DFT results

Task: estimate the r²SCAN+rVV10 result for CaSn4Te5 [R-3m].
Answer: volume of the unit cell (hexagonal axes, Z = 3) 960.6 Å³

Task: estimate the PBE+U result for tetragonal EuIr₂SiGe [P4/nmm].
Answer: volume of the unit cell (Z = 2) 183.6 Å³

Q: What does HSE12s give for monoclinic NaLiB₁₂C₂ [Pm]?
A: The volume of the unit cell (16 atoms) is 122.0 Å³.

Q: What does r2SCAN give for trigonal Ta₃C₂ [P3̄m1]?
A: The volume of the unit cell is 255.2 Å³, the number of atoms in the cell is 20 and the volume per atom is 12.76 Å³.

Task: estimate the PET-MAD-S 1.6+D3(BJ) (machine-learned potential) result for half-Heusler TiPtGe [F-43m].
Answer: volume of the unit cell 207.5 Å³ and number of formula units Z 4

Q: What does r2SCAN give for tetragonal LiBa₂InO₄ [I4̄]?
A: The volume of the unit cell is 268.8 Å³ and the number of formula units Z is 2.

Task: estimate the r2SCAN result for rhombohedral LuRbO₂ [R3̄m].
Answer: volume of the unit cell (hexagonal axes, Z = 3) 223.5 Å³

Q: What does PET-OMAD-S (machine-learned potential) give for Cd2BeSeTe2 [Imm2]?
A: The volume of the unit cell is 333.0 Å³, the number of formula units Z is 2 and the volume per atom is 27.75 Å³.

Q: What does r2SCAN give for monoclinic Y₂Cr₂B₃ [C2/m]?
A: The volume of the unit cell (14 atoms) is 214.2 Å³.

Q: What does r²SCAN+rVV10 give for BaGa4Te7 [Pmn21]?
A: The volume of the unit cell (24 atoms) is 787.0 Å³ and the volume per atom is 32.79 Å³.

Task: estimate the SevenNet-l3i5 (machine-learned potential) result for tetragonal Mo2B [I4/mcm].
Answer: volume of the unit cell (Z = 4) 147.9 Å³

Task: estimate the LDA result for cubic Li₄Zn₄AsP₃ [P4̄3m].
Answer: volume of the unit cell 182.0 Å³ and number of formula units Z 1

Task: estimate the PBEsol result for tetragonal Cr₄Sn [I4/m].
Answer: volume of the unit cell 127.8 Å³ and number of formula units Z 2

Q: What does rVV10 give for tetragonal Cu₂CrS₄ [I4̄2m]?
A: The volume of the unit cell is 279.0 Å³ and the number of formula units Z is 2.

Task: estimate the r²SCAN+U result for orthorhombic Na₇Mn₂Cl₈F₃ [Cmcm].
Answer: volume of the unit cell 1694 Å³ and number of formula units Z 4

Task: estimate the r2SCAN result for Mg3(AsO4)2 [R-3m].
Answer: volume of the unit cell (hexagonal axes, Z = 3) 414.6 Å³

Q: What does MACE-MPA-0 (machine-learned potential) give for hexagonal WC₂ [P6₂22]?
A: The volume of the unit cell (9 atoms) is 75.65 Å³.

Q: What does BEEF-vdW give for monoclinic GeZr₂O₆ [Cm]?
A: The volume of the unit cell is 232.5 Å³ and the number of formula units Z is 2.

Q: What does optB88-vdW give for orthorhombic AgGaSTe [I2₁2₁2₁]?
A: The volume of the unit cell (Z = 4) is 419.2 Å³.

Task: estimate the r2SCAN result for rhombohedral Cu₃Ge₄ReO₁₂ [R3̄].
Answer: volume of the unit cell (hexagonal axes) 583.8 Å³ and number of formula units Z 3

Task: estimate the PET-OMat-S (machine-learned potential) result for tetragonal KNaH₂ [P4/mmm].
Answer: volume of the unit cell 76.00 Å³ and number of formula units Z 1

Q: What does r2SCAN give for hexagonal ErV₃Co₃Sn₆ [P6mm]?
A: The volume of the unit cell (Z = 1) is 228.0 Å³.

Task: estimate the SevenNet-l3i5 (machine-learned potential) result for orthorhombic ZrAgGa [Amm2].
Answer: volume of the unit cell 112.3 Å³ and number of formula units Z 2

Q: What does r2SCAN give for tetragonal LuBiV₂O₈ [I4̄]?
A: The volume of the unit cell (24 atoms) is 288.0 Å³.